With AMSET (on r2SCAN's bands), we obtain for BaTaO2N (Pmc21) (light: lamp, lifetime: 1, gap: HSE06, bands: semilocal, shift: -0.6) (remark: with an input set by hand) a mobility of electrons in the cell of 29.7 cm²/(V s) and a mobility of holes in the cell of 24.1 cm²/(V s).